{"compound": "calcium orthostannate", "space_group": "Pbam, No. 55", "system": "Na_Ca center, 1 in 8", "method": "r2SCAN", "lattice constant a [Å]": 5.742, "lattice constant b [Å]": 9.747, "lattice constant c [Å]": 3.263, "mean distance from the doped site to its 7 nearest neighbours [Å]": 2.509, "change in volume per atom [%]": 0.177}
{"compound": "Al₃Mg₃N₅", "space_group": "R3m, No. 160", "method": "r2SCAN", "static dielectric constant": 9.9}
{"compound": "BaAu2AlSn", "space_group": "P4/nmm", "method": "r2SCAN", "nearest neighbours (Au–Al) [Å]": 2.57, "nearest neighbours (Au–Sn) [Å]": 2.92, "nearest neighbours (Ba–Au) [Å]": 3.54}
{"compound": "InCdLiBr₄", "space_group": "P2₁/m, No. 11", "method": "r2SCAN+rVV10", "energy above hull [meV/atom]": 79, "cohesive energy [eV/atom]": 2.73, "density [g/cm³]": 4.55}
{"compound": "GeSi5", "space_group": "P-3m1", "method": "r2SCAN", "calculated band gap [eV]": 0.54}
{"compound": "SbS2", "space_group": "C2/m", "system": "S vacancy, site 4i at 0.42 0 0.45, in the growth that favours it most", "method": "r2SCAN+rVV10 with HSE06 band edges", "formation energy with Fermi level at valence band top (charge 0) [eV]": 0.39, "formation energy with Fermi level at valence band top (charge -1) [eV]": 1.75, "formation energy with Fermi level at valence band top (charge -2) [eV]": 2.72}
{"compound": "Y₂LiBr₃", "space_group": "I4/mmm, No. 139", "method": "r2SCAN", "density [g/cm³]": 4.42, "energy above competing phases [meV/atom]": 89, "cohesive energy [eV/atom]": 3.77}
{"compound": "gadolinium scandate", "space_group": "Pnma, No. 62", "system": "+1% uniaxial strain along [100]", "method": "HSE06", "calculated band gap [eV]": 6.08}
{"compound": "Ca₃SrS₄", "space_group": "Cmmm, No. 65", "method": "r2SCAN", "energy above hull [meV/atom]": 15, "cohesive energy [eV/atom]": 4.93, "density [g/cm³]": 2.88}
{"compound": "BaLi₄Sb₂", "space_group": "R3̄m, No. 166", "method": "r2SCAN+rVV10", "calculated smallest direct gap [eV]": 1.502}
{"compound": "tetragonal CuGaTe₂(110)/cubic InP(110) heterointerface", "method": "HSE06", "valence offset (film less substrate) [eV]": 0.73}
{"compound": "ScTaNb4S18", "space_group": "Pm", "method": "r2SCAN", "ratio of the second-greatest to the greatest of the three principal plasma energies": 0.17, "share of sunlight that a flat surface absorbs [%]": 65, "transmittance of daylight through a film 10 nm thick [%]": 56, "plasmonic quality −ε1/ε2 at 633 nm": 0.00, "reflectance at 633 nm [%]": 33, "contrast of the reflectance between polarisations at 633 nm [points]": 19}